r²SCAN run on NTi₃Zn (P6₃/mmc, #194) finished: Ti 3d electron count per atom (filled states) = 2.9, E_F-referenced center of mass of the occupied Ti 3d partial DOS = -1.83 eV, Zn 3d electron count per atom (filled states) = 9.9, E_F-referenced center of mass of the occupied Zn 3d partial DOS = -6.97 eV, N 2p electron count per atom (filled states) = 4.1, E_F-referenced center of mass of the occupied N 2p partial DOS = -5.40 eV
r2SCAN+rVV10 run on ClLi₃Se₃Te (R3m, #160) finished: mean energy of the filled chlorine 3p states measured from the valence band edge = -2.47 eV
HSE06 run on F₁₀RbY₃ (P6₃mc, #186) finished: computed E_g = 9.5 eV
r²SCAN run on Al₃Fe₂ (P-3m1, #164), cell parameters taken from Fe₂Ga₃ finished: lowest Γ-point phonon frequency excluding acoustic modes (imaginary reported as negative) = 92.94 cm⁻¹